DFT results

crystal; symmetry; theory; bulk modulus K [GPa]
W4Mo3Te6S8; R3; r²SCAN+rVV10; 44
Ba3Al2ThO8; P2_1; DFT (PBEsol); 83
ZrAgAl; P-6m2; DFT (PBEsol); 118
La2Br5; P2_1/m; r²SCAN+rVV10; 29
C18H24CdN10O6; P-1; r²SCAN+rVV10; 19
Ge2Si5H2; Aem2; r²SCAN+D4; 26
Mg3Rh7P4; C2/m; r2SCAN meta-GGA; 175
NaLiFe2Sn4O12; C2; r²SCAN+U; 80
BaTi2(P2O7)2; C2/c; r²SCAN+U; 61
Sr5MgIn4; P4/mmm; r2SCAN meta-GGA; 28
Pd2Mg3; P-3m1; MACE-MPA-0 (machine-learned potential); 62
Ba2Bi2O2S3; C2/m; r²SCAN+rVV10; 48